First-principles data

formula & space group & functional & result \\
\hline
double perovskite Ba$_2$LuReO$_6$ & - & r2SCAN & plasma frequency 1.67 eV; rms Fermi velocity 1.91 ×10⁵ m/s; resistivity times mean free path 34.7 ×10⁻¹⁶ Ω m² \\
YTi$_6$Ge$_4$ & R$\bar{3}$m, no. 166 & r2SCAN & plasma frequency 2.79 eV; rms Fermi velocity 2.81 ×10⁵ m/s; resistivity times mean free path 19.1 ×10⁻¹⁶ Ω m²; lowest plasma frequency 1.88 eV; highest plasma frequency 3.15 eV; resistivity times mean free path along best axis 15.3 ×10⁻¹⁶ Ω m² \\